Crystal; Space group; System; Functional; Remark; Result
LiRbBr2; Cmcm; electron carriers; r2SCAN + SOC; -; "absolute Seebeck coefficient S(T = 900 K) at doping level N = 1e+18 cm⁻³ -514 μV/K; absolute Seebeck coefficient S(T = 900 K) at doping level N = 1e+19 cm⁻³ -318 μV/K; absolute Seebeck coefficient S(T = 900 K) at doping level N = 1e+20 cm⁻³ -140 μV/K"
BeZnSe2; Pna2_1; hole-type charge carriers; r2SCAN + SOC; -; "absolute Seebeck coefficient S(T = 900 K) at doping level N = 1e+18 cm⁻³ 652 μV/K; absolute Seebeck coefficient S(T = 900 K) at doping level N = 1e+19 cm⁻³ 455 μV/K; absolute Seebeck coefficient S(T = 900 K) at doping level N = 1e+20 cm⁻³ 265 μV/K; absolute Seebeck coefficient S(T = 900 K) at doping level N = 1e+21 cm⁻³ 111 μV/K"
Ba2GeS4; Pnma; holes; r2SCAN + SOC; -; "absolute Seebeck coefficient S(T = 900 K) at doping level N = 1e+18 cm⁻³ 755 μV/K; absolute Seebeck coefficient S(T = 900 K) at doping level N = 1e+19 cm⁻³ 557 μV/K; absolute Seebeck coefficient S(T = 900 K) at doping level N = 1e+20 cm⁻³ 360 μV/K; absolute Seebeck coefficient S(T = 900 K) at doping level N = 1e+21 cm⁻³ 172 μV/K"
Na2TeO3; P2_1/c; hole-type charge carriers; r2SCAN + SOC; -; "absolute Seebeck coefficient S(T = 900 K) at doping level N = 1e+18 cm⁻³ 703 μV/K; absolute Seebeck coefficient S(T = 900 K) at doping level N = 1e+19 cm⁻³ 505 μV/K; absolute Seebeck coefficient S(T = 900 K) at doping level N = 1e+20 cm⁻³ 308 μV/K; absolute Seebeck coefficient S(T = 900 K) at doping level N = 1e+21 cm⁻³ 129 μV/K"
Sr3BaSi2; Pmc2_1; hole-type charge carriers; r2SCAN + SOC; The undoped crystal's own electrons and holes change the coefficient by 10 μV/K or more up to 10¹⁹ per cm³ at 600 K and up to 10²⁰ at 900 K, and the second set's often at heavier doping and lower temperature too. Those values, of which some even have their sign reversed, hang on the gap, and on giving electrons and holes the same relaxation time. r2SCAN usually makes a gap too narrow. HSE06 gives these bands a gap of 0.56 eV; "absolute Seebeck coefficient S(T = 900 K) at doping level N = 1e+18 cm⁻³ -116 μV/K; absolute Seebeck coefficient S(T = 900 K) at doping level N = 1e+20 cm⁻³ 228 μV/K; absolute Seebeck coefficient S(T = 900 K) at doping level N = 1e+21 cm⁻³ 109 μV/K"
Ge3AsP2; C2/m; hole-type charge carriers; r2SCAN + SOC; The undoped crystal's own electrons and holes change the coefficient by 10 μV/K or more up to 10¹⁹ per cm³ at 900 K, and the second set's often at heavier doping and lower temperature too. Those values hang on the gap, and on giving electrons and holes the same relaxation time. r2SCAN usually makes a gap too narrow. HSE06 gives these bands a gap of 1.07 eV; "absolute Seebeck coefficient S(T = 900 K) at doping level N = 1e+18 cm⁻³ 178 μV/K; absolute Seebeck coefficient S(T = 900 K) at doping level N = 1e+19 cm⁻³ 377 μV/K; absolute Seebeck coefficient S(T = 900 K) at doping level N = 1e+20 cm⁻³ 201 μV/K; absolute Seebeck coefficient S(T = 900 K) at doping level N = 1e+21 cm⁻³ 54 μV/K"
FeSi-type RuSi; -; hole-type charge carriers; r2SCAN + SOC; The undoped crystal's own electrons and holes change the coefficient by 10 μV/K or more up to 10¹⁹ per cm³ at 300 K, up to 10²¹ at 600 K and up to 10²¹ at 900 K, and the second set's often at heavier doping and lower temperature too. Those values, of which some even have their sign reversed, hang on the gap, and on giving electrons and holes the same relaxation time. HSE06 gives these bands a gap of 0.64 eV; "absolute Seebeck coefficient S(T = 900 K) at doping level N = 1e+18 cm⁻³ -35 μV/K; absolute Seebeck coefficient S(T = 900 K) at doping level N = 1e+19 cm⁻³ -33 μV/K; absolute Seebeck coefficient S(T = 900 K) at doping level N = 1e+20 cm⁻³ -13 μV/K; absolute Seebeck coefficient S(T = 900 K) at doping level N = 1e+21 cm⁻³ 129 μV/K"
TaLiO2; P6_3/mmc; electron carriers; HSE06 + SOC; -; "absolute Seebeck coefficient S(T = 900 K) at doping level N = 1e+18 cm⁻³ -787 μV/K; absolute Seebeck coefficient S(T = 900 K) at doping level N = 1e+19 cm⁻³ -589 μV/K; absolute Seebeck coefficient S(T = 900 K) at doping level N = 1e+20 cm⁻³ -392 μV/K; absolute Seebeck coefficient S(T = 900 K) at doping level N = 1e+21 cm⁻³ -202 μV/K"
Ga4La3Cl; I4/mcm; electron carriers; r2SCAN + SOC; The undoped crystal's own electrons and holes change the coefficient by 10 μV/K or more up to 10²¹ per cm³ at 300 K, up to 10²¹ at 600 K and up to 10²¹ at 900 K, and the second set's often at heavier doping and lower temperature too. Those values, of which some even have their sign reversed, hang on the overlap, and on giving electrons and holes the same relaxation time. r2SCAN can close a real gap. HSE06 gives these bands no gap; "absolute Seebeck coefficient S(T = 900 K) at doping level N = 1e+18 cm⁻³ 3 μV/K; absolute Seebeck coefficient S(T = 900 K) at doping level N = 1e+19 cm⁻³ 3 μV/K; absolute Seebeck coefficient S(T = 900 K) at doping level N = 1e+20 cm⁻³ 3 μV/K; absolute Seebeck coefficient S(T = 900 K) at doping level N = 1e+21 cm⁻³ 10 μV/K"
ZnCdGe2P4; I-4; electron carriers; HSE06 + SOC; -; "absolute Seebeck coefficient S(T = 900 K) at doping level N = 1e+18 cm⁻³ -624 μV/K; absolute Seebeck coefficient S(T = 900 K) at doping level N = 1e+19 cm⁻³ -428 μV/K; absolute Seebeck coefficient S(T = 900 K) at doping level N = 1e+20 cm⁻³ -252 μV/K; absolute Seebeck coefficient S(T = 900 K) at doping level N = 1e+21 cm⁻³ -130 μV/K"
spinel Ga2ZnO4; Fd-3m; electron carriers; r2SCAN + SOC; -; "absolute Seebeck coefficient S(T = 900 K) at doping level N = 1e+18 cm⁻³ -468 μV/K; absolute Seebeck coefficient S(T = 900 K) at doping level N = 1e+19 cm⁻³ -273 μV/K; absolute Seebeck coefficient S(T = 900 K) at doping level N = 1e+20 cm⁻³ -108 μV/K"
Sc2CaO4; Fd-3m; electron carriers; r2SCAN + SOC; -; "absolute Seebeck coefficient S(T = 900 K) at doping level N = 1e+18 cm⁻³ -687 μV/K; absolute Seebeck coefficient S(T = 900 K) at doping level N = 1e+19 cm⁻³ -489 μV/K; absolute Seebeck coefficient S(T = 900 K) at doping level N = 1e+20 cm⁻³ -294 μV/K; absolute Seebeck coefficient S(T = 900 K) at doping level N = 1e+21 cm⁻³ -122 μV/K"
V2Ba2O7; C2/m; electron carriers; r2SCAN + SOC; -; "absolute Seebeck coefficient S(T = 900 K) at doping level N = 1e+18 cm⁻³ -820 μV/K; absolute Seebeck coefficient S(T = 900 K) at doping level N = 1e+19 cm⁻³ -622 μV/K; absolute Seebeck coefficient S(T = 900 K) at doping level N = 1e+20 cm⁻³ -424 μV/K; absolute Seebeck coefficient S(T = 900 K) at doping level N = 1e+21 cm⁻³ -224 μV/K"
monoclinic WCaSr2O6; -; electron carriers; r2SCAN + SOC; -; "absolute Seebeck coefficient S(T = 900 K) at doping level N = 1e+18 cm⁻³ -764 μV/K; absolute Seebeck coefficient S(T = 900 K) at doping level N = 1e+19 cm⁻³ -566 μV/K; absolute Seebeck coefficient S(T = 900 K) at doping level N = 1e+20 cm⁻³ -369 μV/K; absolute Seebeck coefficient S(T = 900 K) at doping level N = 1e+21 cm⁻³ -182 μV/K"
RhSb3; Im-3; electrons; r2SCAN + SOC; The undoped crystal's own electrons and holes change the coefficient by 10 μV/K or more up to 10¹⁹ per cm³ at 300 K, up to 10²⁰ at 600 K and up to 10²⁰ at 900 K, and the second set's often at heavier doping and lower temperature too. Those values, of which some even have their sign reversed, hang on the gap, and on giving electrons and holes the same relaxation time. HSE06 gives these bands a gap of 0.09 eV; "absolute Seebeck coefficient S(T = 900 K) at doping level N = 1e+18 cm⁻³ 32 μV/K; absolute Seebeck coefficient S(T = 900 K) at doping level N = 1e+19 cm⁻³ 4 μV/K; absolute Seebeck coefficient S(T = 900 K) at doping level N = 1e+20 cm⁻³ -194 μV/K; absolute Seebeck coefficient S(T = 900 K) at doping level N = 1e+21 cm⁻³ -153 μV/K"
CaZnS2O8; C2/m; hole-type charge carriers; HSE06 + SOC; -; "absolute Seebeck coefficient S(T = 900 K) at doping level N = 1e+18 cm⁻³ 841 μV/K; absolute Seebeck coefficient S(T = 900 K) at doping level N = 1e+19 cm⁻³ 643 μV/K; absolute Seebeck coefficient S(T = 900 K) at doping level N = 1e+20 cm⁻³ 446 μV/K; absolute Seebeck coefficient S(T = 900 K) at doping level N = 1e+21 cm⁻³ 254 μV/K"
SmLiGe; P-62m; hole-type charge carriers; r2SCAN + SOC; The undoped crystal's own electrons and holes change the coefficient by 10 μV/K or more up to 10²⁰ per cm³ at 300 K, up to 10²⁰ at 600 K and up to 10²¹ at 900 K, and the second set's often at heavier doping and lower temperature too. Those values, of which some even have their sign reversed, hang on the overlap, and on giving electrons and holes the same relaxation time. r2SCAN can close a real gap. In the DFT code and without spin-orbit coupling, HSE06 gives these bands no gap; "absolute Seebeck coefficient S(T = 900 K) at doping level N = 1e+18 cm⁻³ -33 μV/K; absolute Seebeck coefficient S(T = 900 K) at doping level N = 1e+19 cm⁻³ -30 μV/K; absolute Seebeck coefficient S(T = 900 K) at doping level N = 1e+20 cm⁻³ 7 μV/K; absolute Seebeck coefficient S(T = 900 K) at doping level N = 1e+21 cm⁻³ 117 μV/K"
Cu3K3As2; R-3m; hole-type charge carriers; r2SCAN + SOC; The undoped crystal's own electrons and holes change the coefficient by 10 μV/K or more up to 10¹⁸ per cm³ at 900 K, and the second set's often at heavier doping and lower temperature too. Those values hang on the gap, and on giving electrons and holes the same relaxation time. r2SCAN usually makes a gap too narrow. HSE06 gives these bands a gap of 2.04 eV; "absolute Seebeck coefficient S(T = 900 K) at doping level N = 1e+18 cm⁻³ 770 μV/K; absolute Seebeck coefficient S(T = 900 K) at doping level N = 1e+19 cm⁻³ 589 μV/K; absolute Seebeck coefficient S(T = 900 K) at doping level N = 1e+20 cm⁻³ 392 μV/K; absolute Seebeck coefficient S(T = 900 K) at doping level N = 1e+21 cm⁻³ 202 μV/K"
C8H6CdClN3O3S; P2_1; electron carriers; HSE06 + SOC; The electrons are so heavy that they may hop rather than move in bands, which the calculation assumes; "absolute Seebeck coefficient S(T = 900 K) at doping level N = 1e+18 cm⁻³ -788 μV/K; absolute Seebeck coefficient S(T = 900 K) at doping level N = 1e+19 cm⁻³ -589 μV/K; absolute Seebeck coefficient S(T = 900 K) at doping level N = 1e+20 cm⁻³ -390 μV/K; absolute Seebeck coefficient S(T = 900 K) at doping level N = 1e+21 cm⁻³ -183 μV/K"
Al2Sr3Si2; Immm; hole-type charge carriers; r2SCAN + SOC; The undoped crystal's own electrons and holes change the coefficient by 10 μV/K or more up to 10²¹ per cm³ at 300 K, up to 10²¹ at 600 K and up to 10²¹ at 900 K, and the second set's often at heavier doping and lower temperature too. Those values, of which some even have their sign reversed, hang on the overlap, and on giving electrons and holes the same relaxation time. r2SCAN can close a real gap. HSE06 gives these bands no gap; "absolute Seebeck coefficient S(T = 900 K) at doping level N = 1e+18 cm⁻³ -9 μV/K; absolute Seebeck coefficient S(T = 900 K) at doping level N = 1e+19 cm⁻³ -9 μV/K; absolute Seebeck coefficient S(T = 900 K) at doping level N = 1e+20 cm⁻³ -9 μV/K; absolute Seebeck coefficient S(T = 900 K) at doping level N = 1e+21 cm⁻³ -12 μV/K"
Lu2MgGe2; P4/mbm; holes; r2SCAN + SOC; The undoped crystal's own electrons and holes change the coefficient by 10 μV/K or more up to 10²¹ per cm³ at 300 K, up to 10²¹ at 600 K and up to 10²¹ at 900 K, and the second set's often at heavier doping and lower temperature too. Those values hang on the overlap, and on giving electrons and holes the same relaxation time. r2SCAN can close a real gap. HSE06 gives these bands no gap; "absolute Seebeck coefficient S(T = 900 K) at doping level N = 1e+18 cm⁻³ 7 μV/K; absolute Seebeck coefficient S(T = 900 K) at doping level N = 1e+19 cm⁻³ 7 μV/K; absolute Seebeck coefficient S(T = 900 K) at doping level N = 1e+20 cm⁻³ 7 μV/K; absolute Seebeck coefficient S(T = 900 K) at doping level N = 1e+21 cm⁻³ 6 μV/K"
BaSrCaSeO6; F-43m; electrons; r2SCAN + SOC; -; "absolute Seebeck coefficient S(T = 900 K) at doping level N = 1e+18 cm⁻³ -597 μV/K; absolute Seebeck coefficient S(T = 900 K) at doping level N = 1e+19 cm⁻³ -401 μV/K; absolute Seebeck coefficient S(T = 900 K) at doping level N = 1e+20 cm⁻³ -224 μV/K; absolute Seebeck coefficient S(T = 900 K) at doping level N = 1e+21 cm⁻³ -119 μV/K"
AuYBa2O6; Fm-3m; electron carriers; r2SCAN + SOC; -; "absolute Seebeck coefficient S(T = 900 K) at doping level N = 1e+18 cm⁻³ -770 μV/K; absolute Seebeck coefficient S(T = 900 K) at doping level N = 1e+19 cm⁻³ -572 μV/K; absolute Seebeck coefficient S(T = 900 K) at doping level N = 1e+20 cm⁻³ -374 μV/K; absolute Seebeck coefficient S(T = 900 K) at doping level N = 1e+21 cm⁻³ -183 μV/K"
BiSrO3; R3; electron carriers; HSE06 + SOC; -; "absolute Seebeck coefficient S(T = 900 K) at doping level N = 1e+18 cm⁻³ -797 μV/K; absolute Seebeck coefficient S(T = 900 K) at doping level N = 1e+19 cm⁻³ -599 μV/K; absolute Seebeck coefficient S(T = 900 K) at doping level N = 1e+20 cm⁻³ -400 μV/K; absolute Seebeck coefficient S(T = 900 K) at doping level N = 1e+21 cm⁻³ -197 μV/K"
BiInSeS2; P21/m; holes; r2SCAN + SOC; The undoped crystal's own electrons and holes change the coefficient by 10 μV/K or more up to 10¹⁸ per cm³ at 900 K, and the second set's often at heavier doping and lower temperature too. Those values hang on the gap, and on giving electrons and holes the same relaxation time. r2SCAN usually makes a gap too narrow. HSE06 gives these bands a gap of 1.35 eV; "absolute Seebeck coefficient S(T = 900 K) at doping level N = 1e+18 cm⁻³ 516 μV/K; absolute Seebeck coefficient S(T = 900 K) at doping level N = 1e+19 cm⁻³ 585 μV/K; absolute Seebeck coefficient S(T = 900 K) at doping level N = 1e+20 cm⁻³ 390 μV/K; absolute Seebeck coefficient S(T = 900 K) at doping level N = 1e+21 cm⁻³ 193 μV/K"
SnZn2SiAs4; I-4; electron carriers; r2SCAN + SOC; -; "absolute Seebeck coefficient S(T = 900 K) at doping level N = 1e+18 cm⁻³ -488 μV/K; absolute Seebeck coefficient S(T = 900 K) at doping level N = 1e+19 cm⁻³ -317 μV/K; absolute Seebeck coefficient S(T = 900 K) at doping level N = 1e+20 cm⁻³ -189 μV/K"
YTaO4; P21/c; electrons; r2SCAN + SOC; -; "absolute Seebeck coefficient S(T = 900 K) at doping level N = 1e+18 cm⁻³ -662 μV/K; absolute Seebeck coefficient S(T = 900 K) at doping level N = 1e+19 cm⁻³ -464 μV/K; absolute Seebeck coefficient S(T = 900 K) at doping level N = 1e+20 cm⁻³ -268 μV/K; absolute Seebeck coefficient S(T = 900 K) at doping level N = 1e+21 cm⁻³ -84 μV/K"
zircon-type HfSiO4; -; electron carriers; r2SCAN + SOC; -; "absolute Seebeck coefficient S(T = 900 K) at doping level N = 1e+18 cm⁻³ -853 μV/K; absolute Seebeck coefficient S(T = 900 K) at doping level N = 1e+19 cm⁻³ -655 μV/K; absolute Seebeck coefficient S(T = 900 K) at doping level N = 1e+20 cm⁻³ -456 μV/K; absolute Seebeck coefficient S(T = 900 K) at doping level N = 1e+21 cm⁻³ -257 μV/K"
ZrBiO4; P-1; hole-type charge carriers; r2SCAN + SOC; The undoped crystal's own electrons and holes change the coefficient by 10 μV/K or more up to 10¹⁸ per cm³ at 900 K, and the second set's often at heavier doping and lower temperature too. Those values hang on the gap, and on giving electrons and holes the same relaxation time. r2SCAN usually makes a gap too narrow. HSE06 gives these bands a gap of 2.26 eV; "absolute Seebeck coefficient S(T = 900 K) at doping level N = 1e+18 cm⁻³ 756 μV/K; absolute Seebeck coefficient S(T = 900 K) at doping level N = 1e+19 cm⁻³ 598 μV/K; absolute Seebeck coefficient S(T = 900 K) at doping level N = 1e+20 cm⁻³ 399 μV/K; absolute Seebeck coefficient S(T = 900 K) at doping level N = 1e+21 cm⁻³ 200 μV/K"
CuGeON; Pmc2_1; electron carriers; r2SCAN + SOC; -; "absolute Seebeck coefficient S(T = 900 K) at doping level N = 1e+18 cm⁻³ -554 μV/K; absolute Seebeck coefficient S(T = 900 K) at doping level N = 1e+19 cm⁻³ -362 μV/K; absolute Seebeck coefficient S(T = 900 K) at doping level N = 1e+20 cm⁻³ -178 μV/K"
NdPdAs; P63/mmc; electrons; r2SCAN + SOC; The undoped crystal's own electrons and holes change the coefficient by 10 μV/K or more up to 10²¹ per cm³ at 300 K, up to 10²¹ at 600 K and up to 10²¹ at 900 K, and the second set's often at heavier doping and lower temperature too. Those values hang on the overlap, and on giving electrons and holes the same relaxation time. r2SCAN can close a real gap. In the DFT code and without spin-orbit coupling, HSE06 gives these bands no gap; "absolute Seebeck coefficient S(T = 900 K) at doping level N = 1e+18 cm⁻³ -15 μV/K; absolute Seebeck coefficient S(T = 900 K) at doping level N = 1e+19 cm⁻³ -15 μV/K; absolute Seebeck coefficient S(T = 900 K) at doping level N = 1e+20 cm⁻³ -18 μV/K; absolute Seebeck coefficient S(T = 900 K) at doping level N = 1e+21 cm⁻³ -39 μV/K"
Sc2SrS4; Pnma; electron carriers; HSE06 + SOC; -; "absolute Seebeck coefficient S(T = 900 K) at doping level N = 1e+18 cm⁻³ -591 μV/K; absolute Seebeck coefficient S(T = 900 K) at doping level N = 1e+19 cm⁻³ -394 μV/K; absolute Seebeck coefficient S(T = 900 K) at doping level N = 1e+20 cm⁻³ -205 μV/K; absolute Seebeck coefficient S(T = 900 K) at doping level N = 1e+21 cm⁻³ -82 μV/K"